DFT results

r2SCAN+rVV10 predicts that Mn2NbTe3 [P21/m] has a volume of the conventional unit cell of 320.2 Å³, a number of atoms in the cell of 12 and a volume per atom of 26.68 Å³.

LDA gives calcite-type gallium orthoborate [R-3c] a volume of the conventional unit cell (hexagonal axes, 30 atoms) of 249.9 Å³.